When K3BP2 (space group C2/c) is calculated with r2SCAN+rVV10, the volume of the conventional unit cell is 680.6 Å³ and the number of formula units Z is 4.
When silver tetracyanoborate (AgBC₄N₄) (space group P4̄3m, cubic) is calculated with DFT (r2SCAN), the volume of the conventional unit cell (10 atoms) is 189.4 Å³ and the volume per atom is 18.94 Å³.
When FeMgMnO₆Os (space group R3, rhombohedral) is calculated with DFT (r2SCAN), the volume of the conventional unit cell (hexagonal axes, Z = 3) is 314.7 Å³ and the volume per atom is 10.49 Å³.
When Ca2Au2Ag2Si3Ge (space group C2) is calculated with PET-MAD-S 1.6 (machine-learned potential), the volume of the conventional unit cell (20 atoms) is 385.2 Å³.
When intermetallic Mn₅Pd (space group P3̄m1, trigonal) is calculated with DFT-PBEsol (remark: doubtful), the volume of the conventional unit cell (Z = 1) is 66.68 Å³.
When tin zinc selenide (SnZnSe₂) (space group R3m, rhombohedral) is calculated with r2SCAN+rVV10, the volume of the conventional unit cell (hexagonal axes, Z = 3) is 325.2 Å³.
We ran DFT (r2SCAN) on Dy₄LiNa₃O₃₂Pd₂₄ (space group Imm2, orthorhombic) and found that its volume of the conventional unit cell (128 atoms) is 1523 Å³.
We ran PET-MAD-S 1.6 (machine-learned potential) on intermetallic Mg₄Ag₅Sn (space group P4/mmm, tetragonal) and found that its volume of the conventional unit cell (Z = 1) is 186.9 Å³.
When niobium molybdenum sulfide (NbMo₃S₈) (space group Pmm2, orthorhombic) is calculated with PBE+D3(BJ), the volume of the conventional unit cell (Z = 1) is 209.8 Å³.
When chromium dibromide (CrBr₂) (space group P4₂/mnm, tetragonal) is calculated with rev-vdW-DF2, the volume of the conventional unit cell (6 atoms) is 153.5 Å³.
We ran optB86b-vdW on Cd₅S₂Se₃ (space group I4̄m2, tetragonal) and found that its volume of the conventional unit cell (20 atoms) is 551.4 Å³.
We ran DFT-PBEsol on LiTiO2 (space group I41/amd) and found that its volume of the conventional unit cell is 135.9 Å³ and its number of formula units Z is 4.
When C₂PTi₃ (space group P6₃/mmc, hexagonal) is calculated with DFT (LDA), the volume of the conventional unit cell is 134.7 Å³ and the number of formula units Z is 2.
We ran SCAN on NaBiF4 (space group P4/mmm) and found that its volume of the conventional unit cell is 83.89 Å³ and its number of formula units Z is 1.
We ran DFT-PBE on tin carbide (SnC₆) (space group P6/mmm, hexagonal) and found that its volume of the conventional unit cell (7 atoms) is 120.6 Å³.
When CeOPZn (space group R3̄m, rhombohedral) is calculated with DFT (r2SCAN), the volume of the conventional unit cell (hexagonal axes, Z = 6) is 430.8 Å³.